Computed values

Formula, Symmetry, Theory, Result
La₂BiO₅, No. 5, DFT (r2SCAN), n(Bi 6p) per atom summed over filled states 1.3; barycentre of the filled part of the Bi 6p band referenced to the valence band edge Ev -3.32 eV; n(O 2p) per atom summed over filled states 4.8; barycentre of the filled part of the O 2p band referenced to the valence band edge Ev -1.63 eV
La2Co3RuP4, P-4m2, DFT (r2SCAN), n(La 5d) per atom summed over filled states 2.4; n(La 4f) per atom summed over filled states 0.2; La 4f-band center vs. EF (occupied states) -2.15 eV; n(Co 3d) per atom summed over filled states 8.0; Co 3d-band center vs. EF (occupied states) -1.81 eV; n(Ru 4d) per atom summed over filled states 7.4
AgCrSnS₃, No. 63, DFT (r2SCAN), n(Sn 5p) per atom summed over filled states 2.0; n(S 3p) per atom summed over filled states 4.7; barycentre of the filled part of the S 3p band referenced to the valence band edge Ev -3.22 eV
NaUO₂Br₂, No. 38, r²SCAN+U, n(U 6d) per atom summed over filled states 1.6; barycentre of the filled part of the U 6d band referenced to the valence band edge Ev -3.39 eV; n(U 5f) per atom summed over filled states 2.6; barycentre of the filled part of the U 5f band referenced to the valence band edge Ev -1.39 eV; n(O 2p) per atom summed over filled states 4.5; barycentre of the filled part of the O 2p band referenced to the valence band edge Ev -2.85 eV